DFT results

With G0W0 with the Bethe-Salpeter equation (from r²SCAN), we obtain for Nb4Ca3O12F2 (R-3m) (remark: estimated for the indirect exciton, with the direct one at 4.04 eV) a calculated optical band gap (G0W0-BSE) of 3.70 eV.